Simulation summary

[DFT (r2SCAN)] Mn9Co4Ga11 [No. 8]: electrons per atom (filled shells, Ga 4p) = 2.5, band centre from the Fermi level (filled shells, Ga 4p) = -4.03 eV
[DFT (r2SCAN)] La4MgGa3 [P4/mmm]: states at the Fermi level per eV per atom of its element (La 5d) = 0.99, states at the Fermi level per eV per atom of its element (La 4f) = 0.11, states at the Fermi level per eV per atom of its element (Ga 4s) = 0.036, states at the Fermi level per eV per atom of its element (Ga 4p) = 0.38